Computed values

| compound | symmetry | system | theory | result | measured |
|---|---|---|---|---|---|
| TiSiC2 | P-4m2 | +1% biaxial strain in the (110) plane | PBEsol | lattice parameter along the a axis 3.170 Å; unit-cell edge length c 4.652 Å; ρ 3.554 g/cc; average nearest-neighbor distance ⟨dNN⟩ 1.939 Å; shortest Si nearest-neighbour distance 1.912 Å; longest center-to-vertex distance in the Si coordination polyhedron 1.912 Å | - |
| elpasolite (K₂NaAlF₆) | - | Li incorporated on the Na sublattice (LiNa), 1/4 substitution | r²SCAN | lattice parameter along the a axis 8.012 Å; mean distance between the dopant and its 6 nearest neighbours 2.157 Å; volume change per atom -2.137 % | - |
| ScNi | Pm3̄m | external pressure of 8 GPa | PBEsol | lattice parameter along the a axis 3.063 Å; ρ 5.987 g/cc; average nearest-neighbor distance ⟨dNN⟩ 2.653 Å; shortest Ni nearest-neighbour distance 2.653 Å; longest center-to-vertex distance in the Ni coordination polyhedron 2.653 Å; ΔV/V -5.737 % | ScNi (CsCl type, Pm-3m) at ambient pressure: a = 3.171 Å |
| WMo₂VTe₈ | Pm | - | PBE+D3(BJ) | lattice parameter along the a axis 6.319 Å; b 3.469 Å; unit-cell edge length c 13.10 Å; ρ 8.391 g/cc; average nearest-neighbor distance ⟨dNN⟩ 2.714 Å; ∠(a, c) of the conventional cell 93.97 deg | - |
| cristobalite-type BAsO₄ | - | +1.5% (001) biaxial strain | r²SCAN | lattice parameter along the a axis 4.563 Å; unit-cell edge length c 6.740 Å; ρ 3.544 g/cc; average nearest-neighbor distance ⟨dNN⟩ 1.509 Å; shortest B nearest-neighbour distance 1.472 Å; longest center-to-vertex distance in the B coordination polyhedron 1.472 Å | unstrained BAsO4 (H0_7, I-4): a = 4.468, c = 6.81 Å; unstrained BAsO4 (I-4): density 3.64 g/cm³ |
| B2NP | Cm | -1.5% uniaxial strain along [010] | r²SCAN+D3(BJ) | lattice parameter along the a axis 5.755 Å; b 2.717 Å; unit-cell edge length c 4.958 Å; ρ 2.912 g/cc; average nearest-neighbor distance ⟨dNN⟩ 1.602 Å; shortest N nearest-neighbour distance 1.498 Å | - |
| ordered GeS₀.₅Se₀.₂₅Te₀.₂₅ | Pm | - | rVV10 | lattice parameter along the a axis 4.590 Å; b 3.921 Å; unit-cell edge length c 11.16 Å | - |
| A15 Mo₃Ga | Pm3̄n | - | PBEsol | lattice parameter along the a axis 4.912 Å; ρ 10.02 g/cc; average nearest-neighbor distance ⟨dNN⟩ 2.528 Å | a = 4.944 Å (A15) |
| GeSb₂Te₄ | - | 2D slab | rev-vdW-DF2 | lattice parameter along the a axis 4.237 Å; average nearest-neighbor distance ⟨dNN⟩ 2.981 Å; distance between the outermost atomic planes 11.13 Å | - |
| CsAu | Pm3̄m | external pressure of 4.5 GPa | PBEsol | lattice parameter along the a axis 3.906 Å; ρ 9.195 g/cc; average nearest-neighbor distance ⟨dNN⟩ 3.382 Å; shortest Cs nearest-neighbour distance 3.382 Å; longest center-to-vertex distance in the Cs coordination polyhedron 3.382 Å; ΔV/V -16.64 % | CsAu (CsCl type, Pm-3m) at ambient pressure: a = 4.263 Å, density 7.065 g/cm³ |
| CdZn₂S₂Te | P3m1 | - | PBEsol | lattice parameter along the a axis 4.073 Å; unit-cell edge length c 9.993 Å; ρ 5.030 g/cc; average nearest-neighbor distance ⟨dNN⟩ 2.425 Å | - |
| rock-salt PbSe | Fm-3m | - | PBEsol | lattice parameter along the a axis 6.104 Å; ρ 8.359 g/cc; average nearest-neighbor distance ⟨dNN⟩ 3.052 Å; shortest interatomic distance 3.052 Å | a = 6.124 Å (298 K), density 8.26 g/cm³ (rock salt) |